DFT results

Compound	Space group	Functional	Result
Ga2N7Sc5	R-3m	DFT-PBE	conventional cell volume (hexagonal axes) 463.7 Å³; number of atoms in the cell 42
Ga2InLuO6	P-3m1	DFT-r2SCAN	conventional cell volume 117.0 Å³; number of atoms in the cell 10
Ge5N8Sn	R-3m	MACE-MPA-0 (machine-learned potential)	conventional cell volume (hexagonal axes) 454.7 Å³; number of atoms in the cell 42; volume per atom 10.83 Å³
CdCu2S2SnTe2	Fmm2	r2SCAN+rVV10	conventional cell volume (Z = 4) 801.9 Å³
Mo3NbTa2	Cmm2	DFT-r2SCAN	conventional cell volume 200.9 Å³; number of atoms in the cell 12
CHf2N3V2	C2/m	DFT-r2SCAN	conventional cell volume 166.8 Å³; number of atoms in the cell 16; volume per atom 10.43 Å³
CuHg2GaS4	I-4	r2SCAN+rVV10+SOC	conventional cell volume (Z = 2) 344.7 Å³
Cd2Mg3Pt2	R-3m	DFT-PBEsol	conventional cell volume (hexagonal axes) 393.4 Å³; number of formula units Z 3; volume per atom 18.73 Å³
M-type O4TaY	-	SOGGA11	conventional cell volume 304.1 Å³; number of formula units Z 4
CaCuN	Pmmm	DFT-r2SCAN	conventional cell volume (9 atoms) 136.9 Å³; volume per atom 15.21 Å³
NbRu4Ta3	Imm2	DFT-PBEsol	conventional cell volume 247.7 Å³; number of atoms in the cell 16; volume per atom 15.48 Å³
HfTi3C2N2	P4mm	SevenNet-l3i5 (machine-learned potential)	conventional cell volume (8 atoms) 84.78 Å³